Calculated properties

Within r²SCAN, In incorporated on the Mg sublattice in MgZnGaAl2 (No. 107) (1 out of 5) is found to have an a-axis lattice constant of 4.011 Å, a lattice constant c of 11.31 Å, an average distance from the dopant site to its 16 nearest neighbors of 3.285 Å and a change in cell volume per atom of 1.207 %.

La4As2SSe2 (C2/m) (+2% uniaxial strain along [010]) was studied in r²SCAN, where its a-axis lattice constant equals 16.27 Å, its b-axis lattice constant equals 4.486 Å, its lattice constant c equals 7.462 Å, its ρ_calc equals 5.619 g/cm³, its mean nearest-neighbour distance equals 2.966 Å and its shortest S nearest-neighbour distance equals 2.864 Å.